Simulation summary

Within r2SCAN meta-GGA, LiMoF4 in Cmmm is found to have a magnetic moment of 3.0 μB per formula unit.

GaAl3As4 in P-43m was studied in r²SCAN+rVV10, where its magnetic moment equals 0.00 μB/formula unit.